AgIrCl6 (No. 5), absolute temperature 300 K by r2SCAN+rVV10 → median heat-carrier speed in the most thermally conductive direction 1.2 km/s, κ-weighted median phonon lifetime for transport along the most conductive direction 7.5 ps
Ag7Pt (No. 225) by BEEF-vdW → calculated VBM–CBM gap 0.00 eV
ilmenite magnesium metastannate, vacancy on the O sublattice, at the allowed chemical potentials that minimize its formation energy by r2SCAN with HSE06 band edges (remark: further charges may be stable) → formation energy (charge +2, Fermi level at VBM) -3.40 eV, formation energy (charge +1, Fermi level at VBM) -0.96 eV, formation energy (charge 0, Fermi level at VBM) 1.82 eV
Ca3PBr3 (No. 214) by r2SCAN+rVV10 → zz component of the Ca electric-field-gradient tensor in its principal axis system 1.60 ×10²¹ V/m², Ca quadrupolar asymmetry parameter ηQ 0.68, Ca quadrupolar coupling magnitude 1.58 MHz, highest nuclear quadrupole resonance frequency of calcium 0.321 MHz, zz component of the P electric-field-gradient tensor in its principal axis system 0.31 ×10²¹ V/m², P quadrupolar asymmetry parameter ηQ 0.00
ordered Mg0.25Zn0.75Se (No. 215) by PET-OMAD-S (machine-learned potential) → enthalpy of formation -0.80 eV per atom
MgAgAl4 (No. 12) by r²SCAN → N(EF) 0.32 per eV per atom
ordered Mg0.5Hg0.25Zn0.25S (No. 121) by HSE → volume per atom 22.7 Å3/atom
K2CaInSb2 (No. 72) by r2SCAN+rVV10 → n(K 3p) per atom summed over filled states 6.0, band center ε_3p − EF of occupied K states -15.72 eV, n(In 5s) per atom summed over filled states 1.5, band center ε_5s − EF of occupied In states -5.07 eV, n(In 5p) per atom summed over filled states 1.8, n(Sb 5s) per atom summed over filled states 1.7
Ca5Si2O8(CO3) (P21/c), N on O's site, site 4e at 0.26 0.7 0.21, in the growth that favours it most by r2SCAN with HSE06 band edges (remark: further charges may be stable) → formation energy (charge 0, Fermi level at VBM) 2.59 eV, formation energy (charge -1, Fermi level at VBM) 4.68 eV
CaYCuTeS2 (No. 63), absolute temperature 300 K by r²SCAN → third-order anharmonic force in classically sampled thermal configurations as a percent of the harmonic force 21, four-phonon scattering as a percentage of all scattering of heat-carrying phonons 8, coherences' conductivity κC as a percentage of total lattice thermal conductivity 5
cubic tripotassium antimonide(100) (No. 225), top layer half a plane of K, then KSb by r2SCAN+rVV10 → surface energy σ 0.42 J m-2
Zn2SnSe4 (No. 82), antisite Se on the Zn sublattice, Wyckoff site 2c, atomic coordinates 0, 0.5, 0.25 by HSE → (1+/2+) defect level above the top of the valence band 0.21 eV, (1+/2+) defect level below the bottom of the conduction band 1.56 eV, (0/1+) defect level above the top of the valence band 0.57 eV, (0/1+) defect level below the bottom of the conduction band 1.20 eV, (1-/0) defect level above the top of the valence band 1.56 eV, (1-/0) defect level below the bottom of the conduction band 0.21 eV
ScHf (No. 59) by r²SCAN → mean ε2 over 800–2500 nm (interband only, no Drude term) 28
Pd2GeO6 (C2/m), electrons by HSE06 with spin–orbit coupling → thermopower at 300 K for a doping level of 1e+18 cm⁻³ -502 uV/K, thermopower at 300 K for a doping level of 1e+19 cm⁻³ -307 uV/K, thermopower at 300 K for a doping level of 1e+20 cm⁻³ -132 uV/K, thermopower at 300 K for a doping level of 1e+21 cm⁻³ -63 uV/K
ZnMo2O4 (P1) by r2SCAN+U shifted to the HSE06 gap → refractive index in the long-wavelength limit 2.29, high-frequency dielectric constant 5.25, refractive index n (λ = 589 nm) 2.39, long-wavelength birefringence 0.032, birefringence (λ = 589 nm) 0.043, direct optical absorption onset E_onset at 1 μm⁻¹ 3.07 eV
BiOS (No. 139) by QSGW → calculated VBM–CBM gap 1.56 eV
AgCuMgSiS4(110) (No. 82) by the study of adsorption in HSE06+D4 (starting from r2SCAN's structures) → ΔE_ads(CO) at the HSE06-D4 level -0.75 eV
cesium azidotetrazolate (No. 19) by r2SCAN shifted to the HSE06 gap → direct optical absorption onset E_onset at 1 μm⁻¹ 4.79 eV, calculated onset energy in excess of the band gap Eg 0.20 eV, direct optical absorption onset E_onset at 10 μm⁻¹ 4.79 eV, direct-transition absorption coefficient α(589 nm) 0.00 per μm, maximum theoretical PV efficiency for a 0.5-micrometer-thick absorber (direct absorption only) 0.0 %
magnesium tellurite molybdate (No. 18), antisite Mo on the Te sublattice by r2SCAN+rVV10 with HSE06 band edges (remark: further charges may be stable) → (1+/2+) defect level above the top of the valence band 1.81 eV, (1+/2+) defect level below the bottom of the conduction band 2.38 eV, (0/1+) defect level above the top of the valence band 2.57 eV, (0/1+) defect level below the bottom of the conduction band 1.62 eV, (1-/0) defect level above the top of the valence band 3.32 eV, (1-/0) defect level below the bottom of the conduction band 0.87 eV
YCu2ScO2Se2 (No. 99) by r²SCAN → frequency of the strongest Raman-active phonon 85 cm⁻¹, Raman peak area percent (strongest line) 35, scattering efficiency of the strongest Raman-active phonon 910 ×10⁻⁹ per cm per sr, Raman scattering efficiency integrated over the whole spectrum 2600 ×10⁻⁹ per cm per sr, average high-frequency dielectric constant ε∞ 7.84
Fe2Pd8Cu (No. 12) by r²SCAN → zz component of the Fe electric-field-gradient tensor in its principal axis system -1.71 ×10²¹ V/m², Fe quadrupolar asymmetry parameter ηQ 0.18, zz component of the Cu electric-field-gradient tensor in its principal axis system 0.35 ×10²¹ V/m², Cu quadrupolar asymmetry parameter ηQ 0.98, Cu quadrupolar coupling magnitude 1.84 MHz, highest nuclear quadrupole resonance frequency of copper 1.06 MHz
Ca2NCl (R-3m), +1.5% shear strain between [1-100] and [11-20] by TPSS (remark: doubtful) → electron band mass 0.59 m₀
BaGa2H2 (No. 164) by r²SCAN → arithmetic mean of the phonon frequencies 476 cm⁻¹, Debye temperature θD from the average phonon frequency 913 K, width of the largest phonon bandgap 509 cm⁻¹, energy of zero-point lattice vibrations 88.5 meV/atom, specific heat capacity at constant volume cV (T = 298 K) 0.303 J/g·K
AgPbBiF6 (No. 163) by r²SCAN → distance to the convex hull 102 meV/atom, atomization energy per atom 3.66 eV per atom, mass density 6.36 g/cm³, energy of formation including the spin-orbit interaction -2.077 eV per atom
Cu4MnSe4 (No. 121) by HSEsol → volume per atom 19.1 Å3/atom
La2RhIr3 (No. 166) by r²SCAN → Drude plasma frequency 2.76 eV, r.m.s. Fermi speed 4.01 ×10⁵ m/s, interconnect figure of merit ρλ 26.7 ×10⁻¹⁶ Ω m², ħω_p,min 2.71 eV, ωp,max 2.78 eV, ρ0λ along the best axis 26.5 ×10⁻¹⁶ Ω m²
BaPt2S3 (No. 92) by r²SCAN → bulk modulus divided by modulus of rigidity 3.63, longitudinal elastic wave velocity (vl) 3.60 km/s, sound velocity vT (shear mode) 1.61 km/s, average elastic wave velocity vm 1.82 km/s, Debye temperature θD 191 K, minimum lattice thermal conductivity κ_min 0.47 W/mK
AgAsS (No. 62), holes by r2SCAN with spin–orbit coupling (remark: The undoped crystal's own electrons and holes change the coefficient by 10 μV/K or more up to 10¹⁸ per cm³ at 300 K, up to 10¹⁹ at 600 K and up to 10²⁰ at 900 K, and the second set's often at heavier doping and lower temperature too. Those values, of which some even have their sign reversed, hang on the gap, and on giving electrons and holes the same relaxation time. r2SCAN usually makes a gap too narrow. HSE06 gives these bands a gap of 0.60 eV) → thermopower at 300 K for a doping level of 1e+18 cm⁻³ 89 uV/K, thermopower at 300 K for a doping level of 1e+19 cm⁻³ 174 uV/K, thermopower at 300 K for a doping level of 1e+20 cm⁻³ 62 uV/K, thermopower at 300 K for a doping level of 1e+21 cm⁻³ 42 uV/K
Ti3Sn7O20 (No. 65), interstitial Sn by r2SCAN with HSE06 band edges (remark: further charges may be stable) → unpaired electron number in the q = +4 state 0.00, unpaired electron number in the q = +3 state 1, unpaired electron number in the q = +2 state 0.00
Ba4SnSbO (No. 63) by r2SCAN+rVV10 → ρλ figure of merit along the worst transport axis 172 ×10⁻¹⁶ Ω m², transport spin polarization Pt -38 %
SrCr2As2 (No. 139) by r²SCAN → enthalpy of formation -0.70 eV per atom
Sr4SbAsO (No. 107), Ni dopant on a Sr site, on the 4b lattice site at 0, 0.5, 0.16 by r2SCAN+rVV10 with HSE06 band edges → (1-/0) defect level above the top of the valence band 0.50 eV, (1-/0) defect level below the bottom of the conduction band 1.24 eV, (2-/1-) defect level above the top of the valence band 1.31 eV, (2-/1-) defect level below the bottom of the conduction band 0.43 eV